Calculated properties

* CrMgN2 [R-3m, rhombohedral]: r2SCAN meta-GGA cell volume V (hexagonal axes, Z = 3) 110.3 Å³, volume per atom 9.190 Å³
* Ge3Nb2Sc3 [P63/mcm, hexagonal]: r2SCAN meta-GGA cell volume V 296.5 Å³, number of atoms in the cell 16
* As3IrRh5 [Amm2, orthorhombic]: r2SCAN meta-GGA cell volume V 265.3 Å³, number of atoms in the cell 18, volume per atom 14.74 Å³
* Ca3CdF8 [Pm-3m, cubic]: PET-OMat-S (machine-learned potential) cell volume V (Z = 1) 167.5 Å³
* WC-type niobium nitride: PBE+D3(BJ)-ATM cell volume V (2 atoms) 21.48 Å³
* Au2Pd9Sb [P4/mmm, tetragonal]: r2SCAN meta-GGA cell volume V 188.9 Å³, number of formula units Z 1
* O6PbSnTi2 [P4mm, tetragonal]: r2SCAN meta-GGA cell volume V (10 atoms) 133.7 Å³, volume per atom 13.37 Å³
* CrO6SbSr2 [C2/m, monoclinic]: r2SCAN+rVV10 cell volume V (Z = 2) 242.4 Å³, volume per atom 12.12 Å³
* S13V7 [R3, rhombohedral]: r2SCAN meta-GGA cell volume V (hexagonal axes) 2130 Å³, number of atoms in the cell 120, volume per atom 17.75 Å³
* Ba3O9Ti2Zr [Cmmm, orthorhombic]: RPBE cell volume V 422.5 Å³, number of formula units Z 2
* Ca2Mn2Ni15 [R-3m, rhombohedral]: r2SCAN meta-GGA cell volume V (hexagonal axes, 57 atoms) 723.3 Å³
* NaTaO3 [R-3]: PET-OMat-S (machine-learned potential) cell volume V (hexagonal axes) 401.6 Å³, number of formula units Z 6, volume per atom 13.39 Å³